monoclinic W2ZrS6 (space group C2/m, #12) | optB88-vdW | unit cell volume (18 atoms): 358.8 Å³ | volume per atom: 19.93 Å³
orthorhombic Ni3Co3WTa (space group Amm2, #38) | HSE06 hybrid DFT | unit cell volume (Z = 2): 182.9 Å³
SrSnO3 (space group Imma) | vdW-DF-cx | unit cell volume: 273.9 Å³ | number of formula units Z: 4 | volume per atom: 13.69 Å³
Cu15Si4-type Li15Ge4 | r2SCAN meta-GGA | unit cell volume (Z = 4): 1217 Å³ | volume per atom: 16.01 Å³
tetragonal ZrO2 | PET-OMAD-S (machine-learned potential) | unit cell volume: 66.50 Å³ | number of formula units Z: 2
rhombohedral Al4CuAg2 (space group R-3m, #166) | r2SCAN meta-GGA | unit cell volume (hexagonal axes, Z = 3): 339.6 Å³
tetragonal CoMg (space group P4/nmm, #129) | r2SCAN meta-GGA | unit cell volume (Z = 2): 61.80 Å³
monoclinic Pd3LaBa4O12 (space group C2/m, #12) | r2SCAN meta-GGA | unit cell volume (40 atoms): 615.6 Å³
MgRh3B (space group P63/mmc) | PET-OMAD-S (machine-learned potential) | unit cell volume (10 atoms): 129.7 Å³ | volume per atom: 12.97 Å³
hexagonal Be2Hf (space group P6/mmm, #191) | r2SCAN meta-GGA | unit cell volume: 39.18 Å³ | number of atoms in the cell: 3
orthorhombic YLa2 (space group Pnma, #62) | r2SCAN meta-GGA | unit cell volume: 445.6 Å³ | number of formula units Z: 4 | volume per atom: 37.13 Å³
Y3Fe5O12 (space group Ia-3d) | r2SCAN meta-GGA | unit cell volume (160 atoms): 1914 Å³